Simulation summary

LiNi3Cu3Ge in Amm2; DFT (r2SCAN); unit cell volume (16 atoms) 180.5 Å³
tremolite (Ca2Mg5Si8O24H2); r²SCAN+rVV10; volume of the unit cell (82 atoms) 894.6 Å³